Computed values

## La4PdPTe2 in P2/m
r2SCAN+rVV10 results
energy above hull: 74 meV/atom
cohesive energy: 5.29 eV/atom
states at Fermi level: 0.69 per eV per atom
unenhanced Sommerfeld coefficient: 13.04 mJ/(mol K²)
density: 6.41 g/cm³
formation energy with spin-orbit coupling: -1.548 eV/atom

## Zr<sub>2</sub>Mn<sub>2</sub>Si<sub>2</sub>C in C2/m
r2SCAN results
energy above hull: 65 meV/atom
cohesive energy: 5.63 eV/atom
states at Fermi level: 0.44 per eV per atom
unenhanced Sommerfeld coefficient: 7.28 mJ/(mol K²)
density: 6.06 g/cm³

## Ag<sub>3</sub>Zn<sub>7</sub>Al in P3m1
r2SCAN results
energy above hull: 84 meV/atom
cohesive energy: 2.00 eV/atom
states at Fermi level: 0.26 per eV per atom
unenhanced Sommerfeld coefficient: 6.8 mJ/(mol K²)
density: 7.63 g/cm³

## Y<sub>3</sub>MnIn<sub>3</sub>Ge<sub>2</sub> in P-62m
r2SCAN results
energy above hull: 47 meV/atom
cohesive energy: 4.04 eV/atom
states at Fermi level: 0.47 per eV per atom
unenhanced Sommerfeld coefficient: 9.99 mJ/(mol K²)
density: 6.70 g/cm³